DFT results

We ran r2SCAN+rVV10 on AmTlBr₃ (Cmcm) and found that its unit cell volume is 675.6 Å³, its number of atoms in the cell is 20 and its volume per atom is 33.78 Å³.
We ran r²SCAN on AgNaCl₂ (P3̄m1) and found that its unit cell volume is 258.5 Å³ and its number of formula units Z is 3.
We ran PBEsol on In3Sb2As (I4/mmm) and found that its conventional cell volume (Z = 2) is 308.5 Å³.
We ran PBE on ordered Ta₀.₅Nb₀.₅Se₄ (P422) and found that its unit cell volume (10 atoms) is 232.6 Å³.